Simulation summary

crystal	space group	method	result
trigonal copper(II) selenide (CuSe)	P-3m1	r2SCAN+rVV10	volume of the unit cell (Z = 2) 78.24 Å³
LaFeO3	Imma	HSE06	volume of the conventional unit cell 241.2 Å³; number of formula units Z 4
LaRh3In4	Im-3m	r2SCAN	cell volume V (Z = 2) 320.2 Å³; volume per atom 20.01 Å³
rhombohedral BiNaSSe	R3m	PBE	conventional cell volume (hexagonal axes) 311.8 Å³; number of formula units Z 3
RbGa4O(OH)3F8	Cm	r2SCAN	cell volume 525.2 Å³; number of formula units Z 2
orthorhombic Cd2RhPr	Cmcm	r2SCAN	unit cell volume (Z = 4) 356.5 Å³
rhombohedral Al2CuBa2	R-3m	r2SCAN+SOC	volume of the conventional unit cell (hexagonal axes, 15 atoms) 493.5 Å³
rhombohedral GaAu3Mg4	R-3m	PBEsol	unit cell volume (hexagonal axes, Z = 3) 420.0 Å³
orthorhombic WAl	Cmm2	PBE	unit cell volume (12 atoms) 189.5 Å³
trigonal AlGa5N6	P3m1	GFN1-xTB (tight binding)	volume of the conventional unit cell 154.3 Å³; number of formula units Z 1; volume per atom 12.86 Å³
tetragonal CdLaSi	I4_1md	r2SCAN	unit cell volume (Z = 4) 302.9 Å³
tetragonal Ga2Ni5FeN2	I4/mmm	PBE	conventional cell volume (Z = 2) 217.5 Å³
monoclinic Ga6As5Sb	Cm	PBEsol	cell volume (24 atoms) 573.2 Å³
monoclinic Ni3Ru4Rh	P2/m	r2SCAN	unit cell volume 100.7 Å³; number of atoms in the cell 8
orthorhombic SnCdPb2Te4	Cmmm	PET-MAD-S 1.6 (machine-learned potential)	volume of the unit cell 524.9 Å³; number of atoms in the cell 16; volume per atom 32.81 Å³
Ti2VMo2	I4/mmm	r2SCAN	unit cell volume (Z = 2) 155.8 Å³; volume per atom 15.58 Å³
tetragonal Cu2Mg	I4/mmm	PBE	cell volume 86.50 Å³; number of formula units Z 2
monoclinic In5BP6	C2/m	AM05	cell volume V 466.6 Å³; number of atoms in the cell 24
hexagonal Pb3La3Ca2I	P6_3/mcm	PBE	unit cell volume (18 atoms) 596.3 Å³
trigonal Mg2BaN2	P-3m1	PBEsol	conventional cell volume (Z = 1) 77.52 Å³
Ir2RhPt	I-4m2	LDA	unit cell volume (8 atoms) 111.8 Å³
monoclinic ZrHfSe4	Pc	PET-MAD-S 1.6 (machine-learned potential)	cell volume 277.0 Å³; number of formula units Z 2; volume per atom 23.08 Å³
L10 AuPd	-	SevenNet-l3i5 (machine-learned potential)	unit cell volume 33.47 Å³; number of formula units Z 1
tetragonal Ta4O5	I4/m	r2SCAN	conventional cell volume 198.0 Å³; number of formula units Z 2